Computed values

C1 Co4 P1 (No. 70) / PET-OMat-S (machine-learned potential) / volume of the unit cell (Z = 8) 493.4 Å³
Au1 Ni2 (No. 164) / r2SCAN-L / cell volume 40.56 Å³ / number of atoms in the cell 3